compound  space group  method  spectral position of the reflectivity minimum [nm]  dip reflectance [%]
Ba2InAl  Amm2  r²SCAN  490  42